- ordered WSe1.5Te0.5 in P-6m2, hexagonal, neutral tellurium antisite on the selenium site (Te(Se)) (site 1 of 3), 36-atom host supercell, chemical potentials taken from the elemental phases: vdW-DF2 (remark: doubtful: it includes the strain energy of another functional's geometry) energy of formation 1.24 eV
- ordered Sn0.25Ge0.1875Si0.5625 in Pm, monoclinic, neutral germanium self-interstitial (Ge(i)), 32-atom host supercell, chemical potentials taken from the elemental phases: OFR2 (remark: doubtful: it includes the strain energy of another functional's geometry) energy of formation 3.06 eV
- brown phase CuNd2BaO5, neutral oxygen-site vacancy (V(O)), O-rich: DFT-r2SCAN energy of formation 4.40 eV
- TiHf2Mg2 in I4/mmm, tetragonal, neutral hafnium-site vacancy (V(Hf)), 25-atom host supercell, chemical potentials taken from the elemental phases: PET-OMAD-S (machine-learned potential) energy of formation 2.05 eV
- Zn5Cd2BeTe8 in R3m, rhombohedral, neutral tellurium antisite on the cadmium site (Te(Cd)) (site 2 of 2), 48-atom host supercell, chemical potentials taken from the elemental phases: DFT-HSE06 energy of formation 3.08 eV
- CuPt-ordered InGaSb2 in R3m, neutral Sb vacancy, site 3a at 0 0 0.62, Sb-rich: r2SCAN+rVV10 energy of formation 2.08 eV
- AlMoTa2N2 in P4/nmm, tetragonal, neutral molybdenum antisite on the tantalum site (Mo(Ta)) (site 1 of 2), 48-atom host supercell, chemical potentials taken from the elemental phases: MS1 (remark: doubtful: it includes the strain energy of another functional's geometry) energy of formation 1.55 eV
- BaIr2 in P4332, neutral O interstitial, 24-atom cell, Ir-rich: DFT-r2SCAN energy of formation -1.88 eV